ScZr₃O (scandium zirconium oxide) (Pm3̄m) was studied in r2SCAN, where its lowest optical phonon frequency at Γ (imaginary shown as negative) equals 125.9 cm-1, its linear CTE α_avg (300 K) equals 7.389 10⁻⁶/K, its average Grüneisen parameter at 300 K equals 1.301, its isobaric heat capacity at 300 K equals 117.00 J/(mol K) and its S at 298.15 K equals 153.45 J/(mol K).
When Ge (Fd-3m) is measured, the Grüneisen parameter is 0.76 (high-temperature value, thermal expansion). When Ge (cubic, Fd-3m) is measured, the heat capacity is 23.4 J/(mol K) (single crystal). When Ge (diamond) is measured, the standard entropy is 31.1 J/(mol K) (298 K, marked uncertain). When Ge (diamond, Fd-3m) is measured, the linear thermal expansion coefficient is 5.6 10⁻⁶/K (297 K). Ge (P4₃2₁2) was studied in PET-OMAD-S (machine-learned potential), where its lowest optical phonon frequency at Γ (imaginary shown as negative) equals 29.91 cm-1, its linear CTE α_avg (300 K) equals 11.87 10⁻⁶/K, its average Grüneisen parameter at 300 K equals 0.977, its isobaric heat capacity at 300 K equals 23.76 J/(mol K) and its S at 298.15 K equals 36.23 J/(mol K).
Within PBEsol, HfAu intermetallic (P4/nmm) is found to have a lowest optical phonon frequency at Γ (imaginary shown as negative) of 97.73 cm-1, a linear CTE α_avg (300 K) of 8.912 10⁻⁶/K, an average Grüneisen parameter at 300 K of 1.944, an isobaric heat capacity at 300 K of 50.06 J/(mol K) and a S at 298.15 K of 84.94 J/(mol K).
PtGaGe (F-43m) was studied in r2SCAN, where its lowest optical phonon frequency at Γ (imaginary shown as negative) equals 157.5 cm-1, its linear CTE α_avg (300 K) equals 10.54 10⁻⁶/K, its average Grüneisen parameter at 300 K equals 1.847, its isobaric heat capacity at 300 K equals 73.83 J/(mol K) and its S at 298.15 K equals 114.96 J/(mol K).